## C<sub>8</sub>H<sub>7</sub>BF<sub>3</sub>K (space group Pca2<sub>1</sub>, #29)
r2SCAN+rVV10 results
calculated layer band gap: 3.42 eV

## Cu(CO)(PF6) (space group P213)
a learned potential, harmonic, on a structure that the potential relaxed and DFT didn't results
lowest optical phonon at Γ (negative if imaginary) by a learned potential: 24 cm⁻¹
highest phonon at Γ without the LO shift by a learned potential: 2214 cm⁻¹
lowest phonon among the waves that double the cell (negative if imaginary) by a learned potential: 15 cm⁻¹
most imaginary phonon (negative, or 0 if there is none) by a learned potential: 0 cm⁻¹
top of the phonon spectrum by a learned potential: 2220 cm⁻¹
mean phonon frequency by a learned potential: 425 cm⁻¹

## Al<sub>3</sub>AsSb<sub>2</sub> (10-10) (space group P6<sub>3</sub>mc, #186), 11.0 Å thick layer
MGGAC results
surface electron affinity: 3.90 eV

## PbAlAtO<sub>6</sub> (space group P312, #149)
HSE06 hybrid DFT results
calculated band gap: 1.31 eV

## FeIrSb2Ti2 (space group No. 160)
r2SCAN meta-GGA results
bulk modulus: 131 GPa

## Tl<sub>6</sub>MnCl<sub>8</sub> (space group Fm-3m, #225)
r2SCAN+U+rVV10 results
effective density of valence states at 300 K: 2e+19 per cm³
distance to the next valence band of its spin: 0.00 eV
distance to the valence top of the other spin: 0.15 eV

## Li on In2AsP(001)
r2SCAN meta-GGA results
interface energy: -2.61 J/m²

## TlSr<sub>4</sub>Al<sub>2</sub>O<sub>9</sub> (space group I4/mmm, #139)
r2SCAN meta-GGA results
mean Bader basin volume (Tl): 17.6 Å³
mean Bader basin volume (Sr): 15.4 Å³
mean Bader basin volume (Al): 3.3 Å³
mean Bader basin volume (O): 13.9 Å³